We ran DFT-PBE on LuRbF4 [R-3m] and found that its cell volume V (hexagonal axes) is 308.0 Å³ and its number of atoms in the cell is 18.
We ran DFT-r2SCAN on CuCoLa2Si4 [Amm2] and found that its cell volume (16 atoms) is 292.0 Å³ and its volume per atom is 18.25 Å³.
We ran DFT-PBEsol on MoSnIn2O8 [Cmmm] and found that its unit-cell volume (24 atoms) is 296.6 Å³.
When delafossite InCuO2 [R-3m] is calculated with revPBE+D3, the unit cell volume (hexagonal axes, 12 atoms) is 166.6 Å³.
When NbInO4 [I-4m2] is calculated with DFT-PBE, the volume of the conventional unit cell (12 atoms) is 174.5 Å³.
When Be3Au2Pd [Cmcm] is calculated with DFT-r2SCAN, the cell volume V is 293.3 Å³ and the number of formula units Z is 4.
We ran PET-MAD-S 1.6+D3(BJ) (machine-learned potential) on SrCs2Ge2Se2S2 [C2/m] and found that its unit cell volume (18 atoms) is 543.8 Å³.
When Cd2CaP2 [P-3m1] is calculated with DFT-r2SCAN, the cell volume is 112.6 Å³ and the number of atoms in the cell is 5.
We ran MEAM (force field) on Ni3Co3Mn2 [P-4m2] and found that its unit cell volume (Z = 1) is 90.06 Å³.
We ran r2SCAN+rVV10 on TlYO2Br2 [Immm] and found that its volume of the unit cell is 595.7 Å³ and its number of formula units Z is 4.
When CdLiKS2 [C2/m] is calculated with SevenNet-0 (machine-learned potential), the cell volume V (20 atoms) is 510.7 Å³ and the volume per atom is 25.54 Å³.
We ran DFT-r2SCAN on Na3LiIrO4 [P-1] and found that its unit cell volume (Z = 2) is 234.2 Å³.
We ran PBE0 on rock-salt LaS [Fm-3m] and found that its cell volume V (8 atoms) is 201.1 Å³.
We ran PET-OMat-S (machine-learned potential) on La3Ag [P4/mmm] and found that its unit-cell volume (4 atoms) is 128.5 Å³.
When Co4NiMn5 [P4/mmm] is calculated with DFT-r2SCAN, the unit-cell volume is 116.6 Å³, the number of formula units Z is 1 and the volume per atom is 11.66 Å³.
We ran SevenNet-l3i5 (machine-learned potential) on SnZrHfGeO8 [Pm] and found that its unit cell volume is 145.2 Å³, its number of formula units Z is 1 and its volume per atom is 12.10 Å³.
When Pb3Hg3S2Se4 [P4mm] is calculated with PET-MAD-S 1.6 (machine-learned potential), the conventional cell volume (Z = 1) is 312.9 Å³ and the volume per atom is 26.07 Å³.
We ran vdW-DF3-opt1 on scheelite-type VScO4 and found that its volume of the conventional unit cell is 248.0 Å³ and its number of formula units Z is 4.
When TaMnIrAl [F-43m] is calculated with r2SCAN50, the cell volume (16 atoms) is 221.0 Å³.
When ZrS2 [Fm-3m] is calculated with DFT-PBEsol, the cell volume V (Z = 4) is 237.0 Å³.
We ran DFT-PBEsol on NiK2O2 [I4/mmm] and found that its unit cell volume (10 atoms) is 194.0 Å³.
We ran DFT-PBE on Mg2LiP2 [I4/mmm] and found that its cell volume V is 206.4 Å³, its number of atoms in the cell is 10 and its volume per atom is 20.64 Å³.
We ran DFT-r2SCAN on GaIn3BAs5 [R3m] and found that its volume of the conventional unit cell (hexagonal axes, Z = 3) is 733.2 Å³.
When Fe3GaSi2 [P6/mmm] is calculated with DFT-r2SCAN, the unit cell volume (Z = 1) is 81.00 Å³ and the volume per atom is 13.50 Å³.